DFT results

| Compound | Symmetry | Theory | Result |
|---|---|---|---|
| SrZnMn(PO4)2 | P-1 | r2SCAN+U | elastic modulus c11 160 GPa; elastic modulus c12 65.1 GPa; elastic modulus c13 61.4 GPa; elastic modulus c22 100 GPa; elastic modulus c23 62.3 GPa; elastic modulus c33 145 GPa |
| Sc7Mg2 | P-31m, No. 162 | DFT-r2SCAN | elastic modulus c11 97.1 GPa; elastic modulus c12 37.0 GPa; elastic modulus c13 19.9 GPa; elastic modulus c33 116 GPa; elastic modulus c44 24.8 GPa; elastic modulus c15 19.1 GPa |
| La7IrPt4 | Cm, No. 8 | DFT-r2SCAN | elastic modulus c44 6.1 GPa; elastic modulus c55 16.4 GPa; elastic modulus c66 26.6 GPa; elastic modulus c15 1.7 GPa; elastic modulus c25 3.1 GPa; elastic modulus c35 5.3 GPa |
| Ca2Ni5Ga4 | Fmmm, No. 69 | DFT-r2SCAN | elastic modulus c11 173 GPa; elastic modulus c12 59.7 GPa; elastic modulus c13 93.0 GPa; elastic modulus c22 123 GPa; elastic modulus c23 73.2 GPa; elastic modulus c33 181 GPa |
| EuI2 | Pnma, No. 62 | r2SCAN+rVV10 | elastic modulus c11 36.5 GPa; elastic modulus c12 14.0 GPa; elastic modulus c13 13.2 GPa; elastic modulus c22 25.9 GPa; elastic modulus c23 12.8 GPa; elastic modulus c33 45.5 GPa |
| La5Si3N9 | Cmce, No. 64 | DFT-r2SCAN | elastic modulus c11 257 GPa; elastic modulus c12 86.6 GPa; elastic modulus c13 66.7 GPa; elastic modulus c22 247 GPa; elastic modulus c23 104 GPa; elastic modulus c33 281 GPa |
| Pd2GeO6 | C2/m, No. 12 | r2SCAN+rVV10 | elastic modulus c44 73.6 GPa; elastic modulus c55 95.0 GPa; elastic modulus c66 82.7 GPa; elastic modulus c15 80.1 GPa; elastic modulus c25 36.0 GPa; elastic modulus c35 86.6 GPa |
| CuCrHfS4 | Imma, No. 74 | DFT-r2SCAN | elastic modulus c44 50.0 GPa; elastic modulus c55 43.9 GPa; elastic modulus c66 33.9 GPa |
| AlAs3O9 | Cc | DFT-r2SCAN | elastic modulus c11 114 GPa; elastic modulus c12 51.2 GPa; elastic modulus c13 23.4 GPa; elastic modulus c22 135 GPa; elastic modulus c23 40.8 GPa; elastic modulus c33 91.6 GPa |
| La2Ni4InAl | P-3m1, No. 164 | DFT-r2SCAN | elastic modulus c11 144 GPa; elastic modulus c12 72.5 GPa; elastic modulus c13 49.8 GPa; elastic modulus c33 105 GPa; elastic modulus c44 25.4 GPa; elastic modulus c14 1.5 GPa |
| C12H13BrO2 | C2 | r2SCAN+rVV10 | elastic modulus c44 4.5 GPa; elastic modulus c55 6.9 GPa; elastic modulus c66 4.9 GPa; elastic modulus c15 -0.2 GPa; elastic modulus c25 -0.7 GPa; elastic modulus c35 -3.1 GPa |
| Mn(C3H6O)2(SCN)2 | P-1, No. 2 | r2SCAN+rVV10 | elastic modulus c24 -0.8 GPa; elastic modulus c25 -0.3 GPa; elastic modulus c26 1.3 GPa; elastic modulus c34 0.2 GPa; elastic modulus c35 1.5 GPa; elastic modulus c36 -0.9 GPa |
| WZnAl2 | I4/mmm, No. 139 | DFT-r2SCAN | elastic modulus c11 281 GPa; elastic modulus c12 145 GPa; elastic modulus c13 69.6 GPa; elastic modulus c33 357 GPa; elastic modulus c44 118 GPa; elastic modulus c66 183 GPa |
| Zn2SiF8 | C2/m, No. 12 | DFT-r2SCAN | elastic modulus c11 160 GPa; elastic modulus c12 39.1 GPa; elastic modulus c13 64.2 GPa; elastic modulus c22 210 GPa; elastic modulus c23 32.7 GPa; elastic modulus c33 148 GPa |
| Pd6AgAu2 | C2/m, No. 12 | DFT-r2SCAN | elastic modulus c46 0.6 GPa |
| Ba3Zn2In9 | Immm | DFT-r2SCAN | elastic modulus c11 67.4 GPa; elastic modulus c12 34.6 GPa; elastic modulus c13 19.9 GPa; elastic modulus c22 53.9 GPa; elastic modulus c23 26.5 GPa; elastic modulus c33 61.1 GPa |